compound; symmetry; system; functional; BSE depth of the lowest-energy P K-edge XAS peak below the CBM [eV]; X-ray linear dichroism (XLD) at the phosphorus K edge [Mb]
SiBPF10; Cm; element: P; BSE on r²SCAN; 7.0; 1.925